formula & symmetry & functional & remark & result \\
\hline
LiBa$_2$Bi & Fm-3m & r2SCANh & - & volume of the conventional unit cell 629.1 Å³; number of atoms in the cell 16 \\
TiMoNbO$_6$ & P-31c & MACE-MPA-0 (machine-learned potential) & not the ground state & unit cell volume (18 atoms) 214.9 Å³ \\
Mg5RhCu & C2/m & HSE06 & - & volume of the conventional unit cell (14 atoms) 268.3 Å³ \\
Ag$_2$PS$_3$ (silver hexathiohypodiphosphate) & P2$_1$/c & r2SCAN & - & cell volume (72 atoms) 1547 Å³ \\
Zn$_3$SeTe$_2$ & P-4m2 & PBEsol & - & volume of the conventional unit cell 311.9 Å³; number of formula units Z 2 \\
NiAs-type magnesium polonide & P6$_3$/mmc & r2SCAN+rVV10 & - & unit cell volume 113.8 Å³; number of formula units Z 2 \\
Cu$_3$FeS$_4$ & P3m1 & PBE & - & unit-cell volume (8 atoms) 138.6 Å³ \\
Ga3AlP4 & P3m1 & MACE-MPA-0 (machine-learned potential) & - & cell volume V 167.7 Å³; number of atoms in the cell 8; volume per atom 20.96 Å³ \\
CaAu$_2$Ge$_2$ & I4/mmm & PBEsol & - & cell volume V (Z = 2) 200.9 Å³ \\
BaWO$_3$ & Pm-3m & PET-OMat-S (machine-learned potential) & - & volume of the unit cell (Z = 1) 72.81 Å³ \\
YCdInSn & Pmmm & r2SCAN & - & unit cell volume (4 atoms) 97.52 Å³; volume per atom 24.38 Å³ \\
MoRu & Pm-3m & vdW-DF-cx & doubtful & unit cell volume (Z = 1) 29.51 Å³ \\
Co$_3$NiCu$_3$ & Fmm2 & r2SCAN & - & volume of the conventional unit cell 310.2 Å³; number of atoms in the cell 28; volume per atom 11.08 Å³ \\
Pb2HgS3 & C2/m & r2SCAN+SOC & - & unit-cell volume (Z = 2) 309.9 Å³ \\
Hg$_3$ZnS$_4$ & Cm & r2SCAN+rVV10 & - & unit cell volume 381.7 Å³; number of formula units Z 2 \\
ordered PbZr$_{0.625}$Ti$_{0.375}$O$_3$ & Pm & HSE06 & - & unit cell volume (40 atoms) 557.2 Å³ \\
potassium tetrasilicate wadeite & - & vdW-DF2 & - & unit cell volume (30 atoms) 380.4 Å³ \\
Na2TlPSe4 & I-42m & PBEsol & - & conventional cell volume (Z = 2) 438.3 Å³ \\
La$_2$Pt$_2$NiPd$_7$ & C2/m & PBEsol & - & unit cell volume 421.3 Å³; number of atoms in the cell 24 \\
Mg2BiPO6 & Cmcm & MACE-MPA-0 (machine-learned potential) & - & conventional cell volume (Z = 4) 511.4 Å³; volume per atom 12.79 Å³ \\
In$_2$Ga$_3$AlN$_6$ & P3m1 & GFN1-xTB (tight binding) & - & unit cell volume 170.8 Å³; number of formula units Z 1; volume per atom 14.24 Å³ \\
ScAl5As5Se & P1 & HSE06 & - & volume of the unit cell 224.9 Å³; number of formula units Z 1; volume per atom 18.74 Å³ \\
WTiZrSnS8 & P-1 & PBEsol & - & unit-cell volume (Z = 1) 254.4 Å³ \\
LiEu$_2$Pt$_3$ & R-3m & r2SCAN & - & unit-cell volume (hexagonal axes, Z = 3) 341.1 Å³ \\
Sr$_2$(O$_2$)(OH)$_2$ & C2/m & r2SCAN+rVV10 & - & unit cell volume 205.6 Å³; number of atoms in the cell 16 \\
orthorhombic YTiO$_3$ & - & rVV10 & - & unit cell volume 236.4 Å³; number of atoms in the cell 20 \\
Mo5NiP2 & Pmmn & r2SCAN+rVV10 & - & cell volume V (16 atoms) 225.4 Å³ \\
BaCoF$_6$ & R-3m & MACE-MPA-0 (machine-learned potential) & - & cell volume V (hexagonal axes, 24 atoms) 365.4 Å³ \\
Sr$_7$Nb$_6$O$_{21}$ & R-3 & PBEsol & - & unit cell volume (hexagonal axes) 1335 Å³; number of formula units Z 3 \\
Cs$_3$Ag$_3$Sb$_2$ & R-3m & r2SCAN & - & volume of the unit cell (hexagonal axes) 906.1 Å³; number of atoms in the cell 24 \\
ordered CdSb$_{0.75}$As$_{0.25}$ & P2$_1$ & r2SCAN+rVV10 & - & cell volume 439.0 Å³; number of atoms in the cell 16 \\
NiAs-type MgS & P63/mmc & r2SCAN & - & cell volume 70.75 Å³; number of atoms in the cell 4 \\